Simulation summary

| Crystal | Symmetry | Method | Remark | Result |
|---|---|---|---|---|
| ZnCuYGe₂ | I4mm, No. 107 | r2SCAN meta-GGA | - | volume of the unit cell 178.2 Å³; number of formula units Z 2 |
| CoNi2Li | P4/mmm | MS2 | - | unit-cell volume (Z = 1) 43.53 Å³; volume per atom 10.88 Å³ |
| Bi₂CeLi | P4/nmm, No. 129 | r2SCAN meta-GGA | - | unit cell volume 224.8 Å³; number of atoms in the cell 8 |
| Ba3Sr3Au4Zn4As8 | C2/m | DFT (PBEsol) | - | cell volume 1075 Å³; number of formula units Z 2; volume per atom 24.44 Å³ |
| rock-salt InN | Fm-3m | SevenNet-0 (machine-learned potential) | - | unit cell volume (8 atoms) 104.5 Å³ |
| Zn₃YP₃ | P6₃/mmc, No. 194 | HSE06 hybrid DFT | - | unit cell volume (14 atoms) 274.2 Å³ |
| ZnHfSr₂ | I4/mmm, No. 139 | r2SCAN meta-GGA | - | volume of the conventional unit cell (8 atoms) 253.5 Å³ |
| Ta4AlGe | I422 | HSE06 hybrid DFT | - | cell volume V 201.9 Å³; number of formula units Z 2 |
| NbZrO₃N | Pca2₁, No. 29 | HSEsol | - | volume of the unit cell 252.5 Å³; number of atoms in the cell 24 |
| Cu₂SiTe₂Se | Cmc2₁, No. 36 | r2SCAN+rVV10 | - | unit-cell volume 571.0 Å³; number of formula units Z 4 |
| GaBaH₅ | P2₁, No. 4 | MACE-MPA-0+D3(BJ) (machine-learned potential) | - | cell volume V 192.6 Å³; number of atoms in the cell 14 |
| Au₈MnTi₃ | Immm, No. 71 | DFT (PBEsol) | doubtful: it relaxed to a cell whose proportions differ from the given one's by over 8% | unit cell volume (24 atoms) 393.5 Å³ |
| Be3HgZn3Se7 | R3m | r2SCAN meta-GGA | - | unit cell volume (hexagonal axes) 889.5 Å³; number of atoms in the cell 42 |
| beta-tin(IV) nitride | - | DFT-LDA | - | cell volume V (Z = 2) 222.2 Å³ |
| PbAg₂SeS | I4cm, No. 108 | r2SCAN+rVV10 | - | cell volume (Z = 4) 479.6 Å³ |
| CrFeCo4Al2 | R-3m | r2SCAN meta-GGA | - | unit cell volume (hexagonal axes) 271.8 Å³; number of formula units Z 3 |